* GaMg6NTl (No. 216): AM05 unit cell volume 663.1 Å³, number of formula units Z 4, volume per atom 18.42 Å³